Simulation summary

At the r²SCAN level, alpha-B (space group R-3m) shows a S11 + S12 at 0 K of 1.83 1/TPa, a S13 at 0 K of -0.11 1/TPa and a S33 at 0 K of 1.65 1/TPa. According to r²SCAN, orthorhombic Si4 Ti5 (space group Pnma) has a S11 at 0 K of 3.70 1/TPa, a S22 at 0 K of 4.09 1/TPa, a S33 at 0 K of 4.13 1/TPa, a S12 at 0 K of -0.72 1/TPa, a S13 at 0 K of -0.77 1/TPa and a S23 at 0 K of -1.06 1/TPa. At the r²SCAN level, tetragonal C4 O1 Zr8 (space group P-4m2) shows a S11 + S12 at 0 K of 2.63 1/TPa, a S13 at 0 K of -0.88 1/TPa and a S33 at 0 K of 4.39 1/TPa. At the r²SCAN level, rhombohedral La3 O6 Y1 (space group R-3) shows a S11 + S12 at 0 K of 6.58 1/TPa, a S13 at 0 K of -4.25 1/TPa and a S33 at 0 K of 12.0 1/TPa.